{"formula": "Y2W2O9", "sg": "Pbcn", "xc": "r2SCAN", "E above hull [meV per atom]": 63, "energy of cohesion [eV/atom]": 6.79, "ρ_calc [g/cm^3]": 6.77, "formation energy with SOC [eV/atom]": -2.951}
{"formula": "Cs2Be2O3", "sg": "P21/c", "xc": "r2SCAN", "E above hull [meV per atom]": 25, "energy of cohesion [eV/atom]": 4.75, "ρ_calc [g/cm^3]": 3.83}
{"formula": "C6H8O4Zn", "sg": "P-1, #2", "xc": "r2SCAN+rVV10", "E above hull [meV per atom]": 102, "energy of cohesion [eV/atom]": 4.72, "ρ_calc [g/cm^3]": 2.01}
{"formula": "Br4 Hg2 Np1", "sg": "P-1, #2", "xc": "r2SCAN+U", "E above hull [meV per atom]": 52, "ρ_calc [g/cm^3]": 6.61}
{"formula": "C2H7N7O", "sg": "P21/c, #14", "xc": "r2SCAN+rVV10", "E above hull [meV per atom]": 112, "energy of cohesion [eV/atom]": 4.27, "ρ_calc [g/cm^3]": 1.70}
{"formula": "Li3VO4", "sg": "Pnma", "xc": "r2SCAN", "E above hull [meV per atom]": 5, "energy of cohesion [eV/atom]": 5.14, "ρ_calc [g/cm^3]": 2.63}
{"formula": "KBBr3", "sg": "P21/c", "xc": "r2SCAN+rVV10", "E above hull [meV per atom]": 20, "energy of cohesion [eV/atom]": 3.45, "ρ_calc [g/cm^3]": 3.52}
{"formula": "Ga1 Mo3 S8 V1", "sg": "R3m, #160", "xc": "r2SCAN", "E above hull [meV per atom]": 24, "energy of cohesion [eV/atom]": 4.67, "ρ_calc [g/cm^3]": 4.74}
{"formula": "Ag1 Ca1 Te3 Y1", "sg": "Cmcm, #63", "xc": "r2SCAN+rVV10", "E above hull [meV per atom]": 27, "energy of cohesion [eV/atom]": 4.21, "ρ_calc [g/cm^3]": 5.86, "formation energy with SOC [eV/atom]": -1.329}
{"formula": "C4H10N2O10Zn", "sg": "C2/c, #15", "xc": "r2SCAN+rVV10", "E above hull [meV per atom]": 477, "energy of cohesion [eV/atom]": 4.09, "ρ_calc [g/cm^3]": 2.19}
{"formula": "Ag2 Ba1 S2 Se2 Si1", "sg": "C2, #5", "xc": "r2SCAN+rVV10", "E above hull [meV per atom]": 13, "energy of cohesion [eV/atom]": 4.11, "ρ_calc [g/cm^3]": 5.18}
{"formula": "Ac1 Cs3 Pu2 Te6", "sg": "C2/m, #12", "xc": "r2SCAN+rVV10", "E above hull [meV per atom]": 4, "energy of cohesion [eV/atom]": 3.95, "ρ_calc [g/cm^3]": 6.13, "formation energy with SOC [eV/atom]": -1.546}
{"formula": "rubidium tetrafluoroferrate(III)", "sg": "P4/mmm, #123", "xc": "r2SCAN+U", "E above hull [meV per atom]": 18, "ρ_calc [g/cm^3]": 3.71}
{"formula": "Cs3 Po3 Sc1", "sg": "C2/m, #12", "xc": "r2SCAN+rVV10", "E above hull [meV per atom]": 0.0, "energy of cohesion [eV/atom]": 3.17, "ρ_calc [g/cm^3]": 4.94, "formation energy with SOC [eV/atom]": -1.109}
{"formula": "C14H15ClHg2I2N2OS", "sg": "P-1, #2", "xc": "r2SCAN+rVV10", "E above hull [meV per atom]": 244, "energy of cohesion [eV/atom]": 4.42, "ρ_calc [g/cm^3]": 3.22, "formation energy with SOC [eV/atom]": -0.101}
{"formula": "zirconium tribromide", "sg": "P63/mcm, #193", "experimental value": "density 4.52 g/cm³ (hexagonal)", "xc": "r2SCAN+rVV10", "E above hull [meV per atom]": 0.0, "ρ_calc [g/cm^3]": 4.49}
{"formula": "Cd2 Co1 O4", "sg": "P21/c, #14", "xc": "r2SCAN+U", "E above hull [meV per atom]": 71, "ρ_calc [g/cm^3]": 7.35}
{"formula": "Ba1 Cr2 H6", "sg": "Cmmm, #65", "xc": "r2SCAN", "E above hull [meV per atom]": 16, "energy of cohesion [eV/atom]": 2.84, "ρ_calc [g/cm^3]": 3.88}
{"formula": "Cd2MnSbO6", "sg": "C2/m", "xc": "r2SCAN+U", "E above hull [meV per atom]": 34, "ρ_calc [g/cm^3]": 7.05, "formation energy with SOC [eV/atom]": -1.644}
{"formula": "Cl5 Na1 Pt1", "sg": "C2/c, #15", "xc": "r2SCAN+rVV10", "E above hull [meV per atom]": 59, "energy of cohesion [eV/atom]": 3.03, "ρ_calc [g/cm^3]": 4.03, "formation energy with SOC [eV/atom]": -1.067}
{"formula": "C5H13Cl3N2Zn", "sg": "P21, #4", "xc": "r2SCAN+rVV10", "E above hull [meV per atom]": 85, "energy of cohesion [eV/atom]": 3.94, "ρ_calc [g/cm^3]": 1.78}
{"formula": "Ba1 N3 Pu1 Sr1", "sg": "C2/c, #15", "xc": "r2SCAN", "E above hull [meV per atom]": 70, "energy of cohesion [eV/atom]": 4.60, "ρ_calc [g/cm^3]": 7.18, "formation energy with SOC [eV/atom]": -1.088}
{"formula": "N2 S2 Sr5", "sg": "C2/m, #12", "xc": "r2SCAN+rVV10", "E above hull [meV per atom]": 65, "energy of cohesion [eV/atom]": 4.28, "ρ_calc [g/cm^3]": 3.94}
{"formula": "Ce1 Mg1 N1 P1", "sg": "R-3m, #166", "xc": "r2SCAN", "E above hull [meV per atom]": 55, "energy of cohesion [eV/atom]": 4.79, "ρ_calc [g/cm^3]": 4.70}
{"formula": "Er1 Pa1 S6 Sr2", "sg": "P21/c, #14", "xc": "r2SCAN+rVV10", "remark": "4f levels left out", "E above hull [meV per atom]": 0.0, "ρ_calc [g/cm^3]": 4.97, "formation energy with SOC [eV/atom]": -2.252}
{"formula": "Rb3Ca2HgF9", "sg": "P-3m1", "xc": "r2SCAN", "E above hull [meV per atom]": 6, "energy of cohesion [eV/atom]": 4.19, "ρ_calc [g/cm^3]": 4.36, "formation energy with SOC [eV/atom]": -3.196}
{"formula": "Ag2 Cl8 K1 Os1", "sg": "P-1, #2", "xc": "r2SCAN+rVV10", "E above hull [meV per atom]": 66, "energy of cohesion [eV/atom]": 3.12, "ρ_calc [g/cm^3]": 4.12, "formation energy with SOC [eV/atom]": -0.923}
{"formula": "C4H6HgN8S2", "sg": "P21/c, #14", "xc": "r2SCAN+rVV10", "E above hull [meV per atom]": 309, "energy of cohesion [eV/atom]": 4.18, "ρ_calc [g/cm^3]": 2.95, "formation energy with SOC [eV/atom]": 0.116}
{"formula": "C18H12Br2", "sg": "P21/c, #14", "xc": "r2SCAN+rVV10", "E above hull [meV per atom]": 167, "energy of cohesion [eV/atom]": 5.27, "ρ_calc [g/cm^3]": 1.90}
{"formula": "barium aluminum tantalate", "sg": "R-3m, #166", "xc": "r2SCAN", "E above hull [meV per atom]": 28, "energy of cohesion [eV/atom]": 6.54, "ρ_calc [g/cm^3]": 7.14, "formation energy with SOC [eV/atom]": -3.269}
{"formula": "Al2 Cl6 O1 Sn1", "sg": "P21/c, #14", "xc": "r2SCAN+rVV10", "E above hull [meV per atom]": 12, "energy of cohesion [eV/atom]": 4.07, "ρ_calc [g/cm^3]": 2.58, "formation energy with SOC [eV/atom]": -1.902}
{"formula": "Cd2CP2O6Cl2·5H2O", "sg": "P-1, #2", "xc": "r2SCAN+rVV10", "E above hull [meV per atom]": 144, "energy of cohesion [eV/atom]": 3.99, "ρ_calc [g/cm^3]": 3.03}